Simulation summary

HSE06 with spin-orbit coupling predicts that Ba<sub>2</sub>TiPoO<sub>6</sub> (space group Pmmn, No. 59) has an excess of the least direct gap over the band gap by HSE06 with spin-orbit coupling of 0.00 eV and a narrowing of HSE06's band gap by spin-orbit coupling of 0.64 eV.